We ran r2SCAN on WPt2 [Immm] and found that its superconducting pairing gap is 0.20 meV, its relative spread of SC gap values is 140 %, its London magnetic penetration depth is 40 nm, its superconducting coherence length is 420 nm, its γ (with electron-phonon mass enhancement) is 6.1 mJ/(K² mol of formula units) and its spin-summed density of states at the Fermi energy is 0.57 per eV per atom. We ran r2SCAN on Ca2Pt3ZnSi4 [P-4m2, no. 115] and found that its superconducting pairing gap is 0.22 meV, its relative spread of SC gap values is 17 %, its London magnetic penetration depth is 47 nm, its superconducting coherence length is 440 nm, its γ (with electron-phonon mass enhancement) is 13 mJ/(K² mol of formula units) and its spin-summed density of states at the Fermi energy is 0.36 per eV per atom. When MgCu4In [F-43m, no. 216] is calculated with r2SCAN, the superconducting pairing gap is 0.020 meV, the London magnetic penetration depth is 34 nm, the superconducting coherence length is 5900 nm, the γ (with electron-phonon mass enhancement) is 8.5 mJ/(K² mol of formula units), the spin-summed density of states at the Fermi energy is 0.44 per eV per atom and the ω_p is 6.9 eV. When YRu4P12 [Im-3] is calculated with r2SCAN, the superconducting pairing gap is 0.77 meV, the relative spread of SC gap values is 12 %, the London magnetic penetration depth is 160 nm, the superconducting coherence length is 36 nm, the γ (with electron-phonon mass enhancement) is 21 mJ/(K² mol of formula units) and the spin-summed density of states at the Fermi energy is 0.32 per eV per atom. We ran r2SCAN on Nb4Co4Si7 [I4/mmm, no. 139] and found that its superconducting pairing gap is 0.023 meV, its London magnetic penetration depth is 94 nm, its superconducting coherence length is 1600 nm, its γ (with electron-phonon mass enhancement) is 24 mJ/(K² mol of formula units), its spin-summed density of states at the Fermi energy is 0.50 per eV per atom and its ω_p is 2.4 eV. When ThCo [Cmcm, no. 63] is calculated with r2SCAN, the superconducting pairing gap is 0.073 meV, the London magnetic penetration depth is 44 nm, the superconducting coherence length is 1100 nm, the γ (with electron-phonon mass enhancement) is 4.6 mJ/(K² mol of formula units), the spin-summed density of states at the Fermi energy is 0.67 per eV per atom and the ω_p is 5.4 eV. When SrPdIn4 [Cmcm, no. 63] is calculated with r2SCAN, the superconducting pairing gap is 0.040 meV, the London magnetic penetration depth is 47 nm, the superconducting coherence length is 3000 nm, the γ (with electron-phonon mass enhancement) is 7.2 mJ/(K² mol of formula units), the spin-summed density of states at the Fermi energy is 0.36 per eV per atom and the ω_p is 5.0 eV. When LaPdTl [P-62m, no. 189] is calculated with r2SCAN, the superconducting pairing gap is 0.28 meV, the relative spread of SC gap values is 19 %, the London magnetic penetration depth is 78 nm, the superconducting coherence length is 160 nm, the γ (with electron-phonon mass enhancement) is 9.5 mJ/(K² mol of formula units) and the spin-summed density of states at the Fermi energy is 0.81 per eV per atom. When SrHg2In2 [I4/mmm, no. 139] is calculated with PBEsol+SOC, the superconducting pairing gap is 0.062 meV, the London magnetic penetration depth is 46 nm, the superconducting coherence length is 2000 nm, the γ (with electron-phonon mass enhancement) is 6.4 mJ/(K² mol of formula units), the spin-summed density of states at the Fermi energy is 0.37 per eV per atom and the ω_p is 5.3 eV. We ran r2SCAN on L12 NbRu3 and found that its superconducting pairing gap is 1.2 meV, its relative spread of SC gap values is 58 %, its London magnetic penetration depth is 33 nm, its superconducting coherence length is 59 nm, its γ (with electron-phonon mass enhancement) is 17 mJ/(K² mol of formula units) and its spin-summed density of states at the Fermi energy is 0.99 per eV per atom. When Mo2RhPt [Pmm2, no. 25] is calculated with r2SCAN, the superconducting pairing gap is 0.028 meV, the London magnetic penetration depth is 39 nm, the superconducting coherence length is 3400 nm, the γ (with electron-phonon mass enhancement) is 6.8 mJ/(K² mol of formula units), the spin-summed density of states at the Fermi energy is 0.53 per eV per atom and the ω_p is 6.0 eV. We ran r2SCAN on YCoSi2 [Cmcm] and found that its superconducting pairing gap is 0.17 meV, its relative spread of SC gap values is 55 %, its London magnetic penetration depth is 51 nm, its superconducting coherence length is 470 nm, its γ (with electron-phonon mass enhancement) is 5.9 mJ/(K² mol of formula units) and its spin-summed density of states at the Fermi energy is 0.42 per eV per atom. We ran PBEsol on Zr2Ni3P3 [Pnma, no. 62] and found that its superconducting pairing gap is 0.020 meV, its London magnetic penetration depth is 100 nm, its superconducting coherence length is 1700 nm, its γ (with electron-phonon mass enhancement) is 13 mJ/(K² mol of formula units), its spin-summed density of states at the Fermi energy is 0.51 per eV per atom and its ω_p is 2.3 eV. When Zr2AlC [R-3m, no. 166] is calculated with r2SCAN, the superconducting pairing gap is 0.020 meV, the London magnetic penetration depth is 58 nm, the superconducting coherence length is 4600 nm, the γ (with electron-phonon mass enhancement) is 3.7 mJ/(K² mol of formula units), the spin-summed density of states at the Fermi energy is 0.29 per eV per atom and the ω_p is 4.0 eV. We ran r2SCAN on Pd3Tl2S2 [R-3m] and found that its superconducting pairing gap is 0.042 meV, its London magnetic penetration depth is 82 nm, its superconducting coherence length is 1300 nm, its γ (with electron-phonon mass enhancement) is 11 mJ/(K² mol of formula units), its spin-summed density of states at the Fermi energy is 0.46 per eV per atom and its ω_p is 2.9 eV. When Rh3Tl2S2 [R-3m, no. 166] is calculated with r2SCAN, the superconducting pairing gap is 0.45 meV, the relative spread of SC gap values is 39 %, the London magnetic penetration depth is 86 nm, the superconducting coherence length is 89 nm, the γ (with electron-phonon mass enhancement) is 17 mJ/(K² mol of formula units) and the spin-summed density of states at the Fermi energy is 0.62 per eV per atom. We ran r2SCAN on Y2NiIn8 [P4/mmm, no. 123] and found that its superconducting pairing gap is 0.016 meV, its London magnetic penetration depth is 47 nm, its superconducting coherence length is 7100 nm, its γ (with electron-phonon mass enhancement) is 14 mJ/(K² mol of formula units), its spin-summed density of states at the Fermi energy is 0.40 per eV per atom and its ω_p is 4.9 eV. When TaB2 [I4_1/amd, no. 141] is calculated with PBEsol+SOC, the superconducting pairing gap is 1.1 meV, the relative spread of SC gap values is 24 %, the London magnetic penetration depth is 30 nm, the superconducting coherence length is 100 nm, the γ (with electron-phonon mass enhancement) is 3.6 mJ/(K² mol of formula units) and the spin-summed density of states at the Fermi energy is 0.30 per eV per atom. When NaCl-type InTe is calculated with PBEsol+SOC, the superconducting pairing gap is 0.28 meV, the relative spread of SC gap values is 27 %, the London magnetic penetration depth is 37 nm, the superconducting coherence length is 500 nm, the γ (with electron-phonon mass enhancement) is 3.3 mJ/(K² mol of formula units) and the spin-summed density of states at the Fermi energy is 0.43 per eV per atom.